Computed values

r²SCAN+rVV10 gives Ba3TaAs3O (Pnma, no. 62) (T = 300 K) a cubic forces at classical thermal displacements percent of harmonic of 18, a four phonon percent of heat carrying phonons scattering of 5 and a tunnelling percent of conductivity of 6.
r²SCAN+U predicts that alpha-MnF4 (T = 600 K) has a cubic forces at classical thermal displacements percent of harmonic of 24, a four phonon percent of heat carrying phonons scattering of 28 and a tunnelling percent of conductivity of 42.
r²SCAN predicts that 2H-ZnS (T = 300 K) has a cubic forces at classical thermal displacements percent of harmonic of 20, a four phonon percent of heat carrying phonons scattering of 21 and a tunnelling percent of conductivity of 0.00.
r²SCAN+rVV10 predicts that ZnSiP (Cm, no. 8) (T = 300 K) has a cubic forces at classical thermal displacements percent of harmonic of 17, a four phonon percent of heat carrying phonons scattering of 24 and a tunnelling percent of conductivity of 1.
r²SCAN gives PdZrF6 (P-31c, no. 163) (T = 300 K) a cubic forces at classical thermal displacements percent of harmonic of 22, a four phonon percent of heat carrying phonons scattering of 18 and a tunnelling percent of conductivity of 13.
r²SCAN gives Ti5Ge3 (P63/mcm, no. 193) (T = 300 K) a cubic forces at classical thermal displacements percent of harmonic of 13, a four phonon percent of heat carrying phonons scattering of 6 and a tunnelling percent of conductivity of 2.
r²SCAN predicts that Sm3BeCrS7 (P63, no. 173) (T = 600 K) has a cubic forces at classical thermal displacements percent of harmonic of 25, a four phonon percent of heat carrying phonons scattering of 8 and a tunnelling percent of conductivity of 20.
r²SCAN gives NaCdVO4 (Cmcm, no. 63) (T = 300 K) a cubic forces at classical thermal displacements percent of harmonic of 16, a four phonon percent of heat carrying phonons scattering of 22 and a tunnelling percent of conductivity of 19.